Within r²SCAN, HfLa2O5 (#62) is found to have a heat capacity at 50 K and constant volume of 32.0 J/(mol K), a heat capacity at 100 K and constant volume of 80.0 J/(mol K), a heat capacity at 200 K and constant volume of 136.8 J/(mol K), a heat capacity at 298 K and constant volume of 163.2 J/(mol K), a heat capacity at 600 K and constant volume of 188.8 J/(mol K) and a heat capacity at 1000 K and constant volume of 195.2 J/(mol K).
Dy2O12W3 (#15) was studied in r²SCAN, where its heat capacity at 50 K and constant volume equals 66 J/(mol K), its heat capacity at 100 K and constant volume equals 150 J/(mol K), its heat capacity at 200 K and constant volume equals 255 J/(mol K), its heat capacity at 298 K and constant volume equals 313 J/(mol K), its heat capacity at 600 K and constant volume equals 384 J/(mol K) and its heat capacity at 1000 K and constant volume equals 408 J/(mol K).
Ga3K (#119) was studied in r²SCAN, where its heat capacity at 50 K and constant volume equals 42.4 J/(mol K), its heat capacity at 100 K and constant volume equals 74.4 J/(mol K), its heat capacity at 200 K and constant volume equals 91.6 J/(mol K), its heat capacity at 298 K and constant volume equals 96.0 J/(mol K), its heat capacity at 600 K and constant volume equals 98.8 J/(mol K) and its heat capacity at 1000 K and constant volume equals 99.6 J/(mol K).
Within r²SCAN, CdMgO4Zn2 (#121) is found to have a heat capacity at 50 K and constant volume of 32.0 J/(mol K), a heat capacity at 100 K and constant volume of 69.6 J/(mol K), a heat capacity at 200 K and constant volume of 127.2 J/(mol K), a heat capacity at 298 K and constant volume of 158.4 J/(mol K), a heat capacity at 600 K and constant volume of 187.2 J/(mol K) and a heat capacity at 1000 K and constant volume of 195.2 J/(mol K).
CdSeTeZn (#24) was studied in r2SCAN+rVV10, where its heat capacity at 50 K and constant volume equals 43.2 J/(mol K), its heat capacity at 100 K and constant volume equals 74.4 J/(mol K), its heat capacity at 200 K and constant volume equals 92.0 J/(mol K), its heat capacity at 298 K and constant volume equals 96.0 J/(mol K), its heat capacity at 600 K and constant volume equals 98.8 J/(mol K) and its heat capacity at 1000 K and constant volume equals 99.6 J/(mol K).
Ag3NbTe4 (P-43m) was studied in r2SCAN+rVV10, where its heat capacity at 50 K and constant volume equals 93.6 J/(mol K), its heat capacity at 100 K and constant volume equals 152.8 J/(mol K), its heat capacity at 200 K and constant volume equals 184.8 J/(mol K), its heat capacity at 298 K and constant volume equals 192.8 J/(mol K), its heat capacity at 600 K and constant volume equals 197.6 J/(mol K) and its heat capacity at 1000 K and constant volume equals 199.2 J/(mol K).
CaCl2-type O2Pt was studied in r²SCAN, where its heat capacity at 50 K and constant volume equals 5.7 J/(mol K), its heat capacity at 100 K and constant volume equals 18.6 J/(mol K), its heat capacity at 200 K and constant volume equals 39.0 J/(mol K), its heat capacity at 298 K and constant volume equals 52.2 J/(mol K), its heat capacity at 600 K and constant volume equals 67.5 J/(mol K) and its heat capacity at 1000 K and constant volume equals 72.0 J/(mol K).
Within r2SCAN+U+rVV10, C4H8MnN2O6 (C2/c) is found to have a heat capacity at 50 K and constant volume of 63 J/(mol K), a heat capacity at 100 K and constant volume of 136 J/(mol K), a heat capacity at 200 K and constant volume of 204 J/(mol K), a heat capacity at 298 K and constant volume of 244 J/(mol K), a heat capacity at 600 K and constant volume of 344 J/(mol K) and a heat capacity at 1000 K and constant volume of 418 J/(mol K).
Within r²SCAN, SrCu2GeS4 (P3221) is found to have a heat capacity at 50 K and constant volume of 58.4 J/(mol K), a heat capacity at 100 K and constant volume of 115.2 J/(mol K), a heat capacity at 200 K and constant volume of 165.6 J/(mol K), a heat capacity at 298 K and constant volume of 182.4 J/(mol K), a heat capacity at 600 K and constant volume of 195.2 J/(mol K) and a heat capacity at 1000 K and constant volume of 197.6 J/(mol K).
Within r²SCAN, RbGd3F10 (P63mc) is found to have a heat capacity at 50 K and constant volume of 73 J/(mol K), a heat capacity at 100 K and constant volume of 169 J/(mol K), a heat capacity at 200 K and constant volume of 273 J/(mol K), a heat capacity at 298 K and constant volume of 309 J/(mol K), a heat capacity at 600 K and constant volume of 339 J/(mol K) and a heat capacity at 1000 K and constant volume of 346 J/(mol K).
BaPd(SO4)2 (C2/m) was studied in r²SCAN, where its heat capacity at 50 K and constant volume equals 56 J/(mol K), its heat capacity at 100 K and constant volume equals 103 J/(mol K), its heat capacity at 200 K and constant volume equals 161 J/(mol K), its heat capacity at 298 K and constant volume equals 199 J/(mol K), its heat capacity at 600 K and constant volume equals 258 J/(mol K) and its heat capacity at 1000 K and constant volume equals 282 J/(mol K).
CaO6Sc2V (#1) was studied in r2SCAN+U, where its heat capacity at 50 K and constant volume equals 17 J/(mol K), its heat capacity at 100 K and constant volume equals 65 J/(mol K), its heat capacity at 200 K and constant volume equals 149 J/(mol K), its heat capacity at 298 K and constant volume equals 191 J/(mol K), its heat capacity at 600 K and constant volume equals 232 J/(mol K) and its heat capacity at 1000 K and constant volume equals 243 J/(mol K).
G-La2O7Si2 was studied in r²SCAN, where its heat capacity at 50 K and constant volume equals 36 J/(mol K), its heat capacity at 100 K and constant volume equals 89 J/(mol K), its heat capacity at 200 K and constant volume equals 154 J/(mol K), its heat capacity at 298 K and constant volume equals 192 J/(mol K), its heat capacity at 600 K and constant volume equals 244 J/(mol K) and its heat capacity at 1000 K and constant volume equals 262 J/(mol K).
Within r²SCAN, LaZn3N3 (P63/mmc) is found to have a heat capacity at 50 K and constant volume of 35.0 J/(mol K), a heat capacity at 100 K and constant volume of 77.7 J/(mol K), a heat capacity at 200 K and constant volume of 125.3 J/(mol K), a heat capacity at 298 K and constant volume of 147.0 J/(mol K), a heat capacity at 600 K and constant volume of 166.6 J/(mol K) and a heat capacity at 1000 K and constant volume of 171.5 J/(mol K).
AlGeS (#166) was studied in r2SCAN+rVV10, where its heat capacity at 50 K and constant volume equals 14.1 J/(mol K), its heat capacity at 100 K and constant volume equals 33.3 J/(mol K), its heat capacity at 200 K and constant volume equals 56.7 J/(mol K), its heat capacity at 298 K and constant volume equals 65.4 J/(mol K), its heat capacity at 600 K and constant volume equals 72.3 J/(mol K) and its heat capacity at 1000 K and constant volume equals 73.8 J/(mol K).
InNbNi (#216) was studied in r²SCAN, where its heat capacity at 50 K and constant volume equals 16.2 J/(mol K), its heat capacity at 100 K and constant volume equals 43.8 J/(mol K), its heat capacity at 200 K and constant volume equals 64.5 J/(mol K), its heat capacity at 298 K and constant volume equals 69.9 J/(mol K), its heat capacity at 600 K and constant volume equals 73.5 J/(mol K) and its heat capacity at 1000 K and constant volume equals 74.4 J/(mol K).
Within r²SCAN, Al4Ni3Rh (#123) is found to have a heat capacity at 50 K and constant volume of 28.0 J/(mol K), a heat capacity at 100 K and constant volume of 89.6 J/(mol K), a heat capacity at 200 K and constant volume of 155.2 J/(mol K), a heat capacity at 298 K and constant volume of 176.8 J/(mol K), a heat capacity at 600 K and constant volume of 193.6 J/(mol K) and a heat capacity at 1000 K and constant volume of 197.6 J/(mol K).
Within r²SCAN, B2BaLaO6 (#15) is found to have a heat capacity at 50 K and constant volume of 51 J/(mol K), a heat capacity at 100 K and constant volume of 101 J/(mol K), a heat capacity at 200 K and constant volume of 151 J/(mol K), a heat capacity at 298 K and constant volume of 178 J/(mol K), a heat capacity at 600 K and constant volume of 219 J/(mol K) and a heat capacity at 1000 K and constant volume of 237 J/(mol K).
α-AlCl4Cu was studied in r²SCAN, where its heat capacity at 50 K and constant volume equals 54.6 J/(mol K), its heat capacity at 100 K and constant volume equals 90.6 J/(mol K), its heat capacity at 200 K and constant volume equals 122.4 J/(mol K), its heat capacity at 298 K and constant volume equals 135.0 J/(mol K), its heat capacity at 600 K and constant volume equals 145.8 J/(mol K) and its heat capacity at 1000 K and constant volume equals 148.2 J/(mol K).
Within r²SCAN, O7SrV2Zn (#14) is found to have a heat capacity at 50 K and constant volume of 40 J/(mol K), a heat capacity at 100 K and constant volume of 100 J/(mol K), a heat capacity at 200 K and constant volume of 169 J/(mol K), a heat capacity at 298 K and constant volume of 205 J/(mol K), a heat capacity at 600 K and constant volume of 250 J/(mol K) and a heat capacity at 1000 K and constant volume of 265 J/(mol K).
As4CaRh6 (#187) was studied in r²SCAN, where its heat capacity at 50 K and constant volume equals 70 J/(mol K), its heat capacity at 100 K and constant volume equals 173 J/(mol K), its heat capacity at 200 K and constant volume equals 241 J/(mol K), its heat capacity at 298 K and constant volume equals 258 J/(mol K), its heat capacity at 600 K and constant volume equals 271 J/(mol K) and its heat capacity at 1000 K and constant volume equals 273 J/(mol K).
Within r²SCAN, BaGa2O4 (#40) is found to have a heat capacity at 50 K and constant volume of 34.3 J/(mol K), a heat capacity at 100 K and constant volume of 70.7 J/(mol K), a heat capacity at 200 K and constant volume of 113.4 J/(mol K), a heat capacity at 298 K and constant volume of 136.5 J/(mol K), a heat capacity at 600 K and constant volume of 162.4 J/(mol K) and a heat capacity at 1000 K and constant volume of 170.1 J/(mol K).
Within r²SCAN, H5Na3Ni (#63) is found to have a heat capacity at 50 K and constant volume of 31.5 J/(mol K), a heat capacity at 100 K and constant volume of 77.4 J/(mol K), a heat capacity at 200 K and constant volume of 118.8 J/(mol K), a heat capacity at 298 K and constant volume of 142.2 J/(mol K), a heat capacity at 600 K and constant volume of 180.9 J/(mol K) and a heat capacity at 1000 K and constant volume of 203.4 J/(mol K).
Bi2NiGeO6 (R3) was studied in r2SCAN+U, where its heat capacity at 50 K and constant volume equals 40 J/(mol K), its heat capacity at 100 K and constant volume equals 90 J/(mol K), its heat capacity at 200 K and constant volume equals 164 J/(mol K), its heat capacity at 298 K and constant volume equals 201 J/(mol K), its heat capacity at 600 K and constant volume equals 235 J/(mol K) and its heat capacity at 1000 K and constant volume equals 244 J/(mol K).